tetragonal Fe-Pd-Cu compound FePdCu<sub>2</sub> (I-4m2, tetragonal) | LDA | cell volume (8 atoms) 94.86 Å³
trigonal TaSi<sub>3</sub>C<sub>4</sub> (P3m1, trigonal) | GGA-PBE | cell volume (8 atoms) 92.09 Å³
tetragonal aluminum selenide Al<sub>2</sub>Se<sub>3</sub> (I4<sub>1</sub>md, tetragonal) | r²SCAN | cell volume 555.9 Å³ | number of atoms in the cell 20
triclinic Fe-Rh-Ir compound Fe<sub>2</sub>Rh<sub>5</sub>Ir<sub>5</sub> (P-1, triclinic) | r²SCAN | cell volume (Z = 1) 164.8 Å³
Ga3Al2N2Sb3 (I-4m2) | GGA-PBEsol | cell volume (20 atoms) 399.0 Å³ | volume per atom 19.95 Å³
rhombohedral AlHS (R3m, rhombohedral) | HSE06+D3 | cell volume (hexagonal axes) 162.3 Å³ | number of atoms in the cell 9
monoclinic ordered BeSiAs<sub>1.5</sub>P<sub>0.5</sub> (C2, monoclinic) | r2SCAN+rVV10 | cell volume (16 atoms) 291.5 Å³
Cu4SnPbSe6 (Cm) | HSE06 | cell volume 576.9 Å³ | number of formula units Z 2